Simulation summary

Compound	Space group	System	Functional	Remark	Result
ScSeS	P-1	-	r2SCAN meta-GGA	-	shear modulus of elasticity 32.5 GPa; Young's modulus 82.0 GPa; negative ratio of transverse to axial strain 0.26; ρ 4.02 g cm⁻³; bulk modulus B 55.2 GPa; universal elastic anisotropy (A_U) 0.94
SbSeCl	P2_1/m	ultrathin sheet, N = 3 layers	PBEsol+D3(BJ)	-	hole effective mass (harmonic mean over directions) 1.727 m₀
LaZrGa	P4/nmm	-	r2SCAN meta-GGA	-	mean combined spin moment of each La atom and the polarization it induces 0.41 μ_B
amorphous Al3O3N	-	Cl on O's site, mean over sites, Fermi level at the valence band's top, against Cl2 molecules and O2 molecules	HSE06 hybrid DFT	this method failed its lab check in oxides; a learned potential made the glass	ΔE_f (charge state +1) 1.65 eV
Ti2VGe2	P4/mbm	-	r2SCAN meta-GGA	-	relative change in magnetic moment per unit volumetric strain, (dM/M)/(dV/V) 5.16; bulk modulus B 138 GPa
K4(H2P2O7)2·H2O	C2/c	-	r2SCAN meta-GGA	-	mean atoms-in-molecules (AIM) charge on K 0.90 e; mean atoms-in-molecules (AIM) charge on H 0.65 e; mean atoms-in-molecules (AIM) charge on P 3.85 e; mean atoms-in-molecules (AIM) charge on O -1.53 e
CuBS2	P21	-	r2SCAN meta-GGA	-	lattice vibrational free energy at 50 K 60 meV/atom; lattice vibrational free energy at 100 K 58 meV/atom; lattice vibrational free energy at 200 K 45 meV/atom; lattice vibrational free energy at 298 K 24 meV/atom; lattice vibrational free energy at 600 K -77 meV/atom; lattice vibrational free energy at 1000 K -266 meV/atom
RbY(TeO3)2	Pnma	-	r2SCAN meta-GGA	-	calculated lowest direct energy gap with spin–orbit effects 3.49 eV
PbS0.886Te0.114	Fm-3m	random substitutional alloy	r2SCAN+rVV10	-	enthalpy of mixing 17.1 meV/atom; enthalpic interaction parameter 0.337 eV per shared site; ρ 7.66 g cm⁻³; volume in excess of the Vegard's law prediction 0.2 %
BiGaGe6O16	Pmmn	-	HSE06 hybrid DFT	-	calculated E_gap 2.04 eV
P41212 SiO2(001) on P63mc GaN(10-10)	-	-	r2SCAN+rVV10	-	closest atomic contact across the interface 1.76 Å; interfacial dipole 0.504 eV
gallium yttrium nitride (Ga2Y3N5)	R3m	-	DFT (PBEsol)	-	wavenumber of the lowest-lying optical phonon at the Brillouin zone centre (negative if imaginary) 27.29 cm-1